{"compound": "D019 Ti₃Sn", "space_group": "P6₃/mmc", "method": "HSE12s", "density of states within about 0.2 eV of the Fermi level [states/eV per atom]": 0.843}
{"compound": "TiPtSi", "space_group": "Pnma", "method": "r2SCAN meta-GGA", "bulk modulus [GPa]": 204}